First-principles data

r2SCAN, against HSE06's band edges gives Ar in an interstitial position in rhombohedral BiAlO$_{3}$ a donor energy level below the bottom of the conduction band of 2.06 eV, an acceptor transition level relative to the valence band maximum of 3.91 eV and a depth of the deepest CTL from the closest band edge of 2.06 eV.